Simulation summary

AgAu8Zn2 (C2/m, No. 12)
functional: DFT-r2SCAN
shear modulus: 21.9 GPa
modulus of elasticity: 62.5 GPa
Poisson ratio (ν): 0.42
crystal density: 16.2 g/cm^3
B: 138 GPa
universal anisotropy index A^U: 1.3